Compound  Symmetry  Theory  Result
NaSc4F12  I4/mmm  r²SCAN  Bader volume averaged over Na sites 8.5 Å³; Bader volume averaged over Sc sites 8.8 Å³; Bader volume averaged over F sites 16.2 Å³
Ge1 Y1 Zn1  P-6m2  r²SCAN  Bader volume averaged over Y sites 16.6 Å³; Bader volume averaged over Zn sites 18.9 Å³; Bader volume averaged over Ge sites 25.2 Å³
B6 Rh1 Zr2  Pbam  r²SCAN  Bader volume averaged over Zr sites 11.7 Å³; Bader volume averaged over Rh sites 13.7 Å³; Bader volume averaged over B sites 8.5 Å³
As1 Hf1 Ni5  P4/mmm  r²SCAN  Bader volume averaged over Hf sites 12.1 Å³; Bader volume averaged over Ni sites 12.6 Å³; Bader volume averaged over As sites 15.3 Å³